Computed values

Fe₃Si (No. 194), (0001) surface plane, 8.1 Å thick / PBEsol+DMFT / electronic heat capacity coefficient γ: 84.36 mJ/(mol K²)
BaO₆Pb₂Ru (No. 148), cell parameters taken from CaRuPb₂O₆ / PBEsol+DMFT / electronic heat capacity coefficient γ: 39.91 mJ/(mol K²)
Cu₃F₈S (No. 21) / PBEsol+DMFT / electronic heat capacity coefficient γ: 46.55 mJ/(mol K²)
ordered LaRuSn₀.₅Si₀.₅ (No. 99) / PBEsol+DMFT / electronic heat capacity coefficient γ: 5.352 mJ/(mol K²)
NiPV₆ (No. 200) / PBEsol+DMFT / electronic heat capacity coefficient γ: 53.032 mJ/(mol K²)
Al₄Co₂CuNi (No. 166) / PBEsol+DMFT / electronic heat capacity coefficient γ: 12.960 mJ/(mol K²)
Al₂Fe₃Ge (No. 164), cell parameters taken from Fe₃Al₂Si / PBEsol+DMFT / electronic heat capacity coefficient γ: 22.164 mJ/(mol K²)
S₂Se₂TaV (No. 160) / PBEsol+DMFT / electronic heat capacity coefficient γ: 21.972 mJ/(mol K²)
Co₄InSc₅ (No. 123) / PBEsol+DMFT / electronic heat capacity coefficient γ: 27.32 mJ/(mol K²)
PtRu (No. 141) / PBEsol+DMFT / electronic heat capacity coefficient γ: 5.532 mJ/(mol K²)
BaO₈Ru₂ (No. 12), (110) surface plane, 4.7 Å thick / PBEsol+DMFT / electronic heat capacity coefficient γ: 60.61 mJ/(mol K²)
Au₄Nb (No. 87) / PBEsol+DMFT / electronic heat capacity coefficient γ: 15.115 mJ/(mol K²)
Co₂Ni₃Ru₂ (No. 65), cell parameters taken from Fe₂Co₂Ni₃ / PBEsol+DMFT / electronic heat capacity coefficient γ: 75.81 mJ/(mol K²)
Co₂LiSi (No. 225) / PBEsol+DMFT / electronic heat capacity coefficient γ: 4.784 mJ/(mol K²)
FeIn₅Ru₄ (No. 123), cell parameters taken from FeCo₄In₅ / PBEsol+DMFT / electronic heat capacity coefficient γ: 73.64 mJ/(mol K²)
P₂Ru₂Y (No. 139) / PBEsol+DMFT / electronic heat capacity coefficient γ: 4.715 mJ/(mol K²)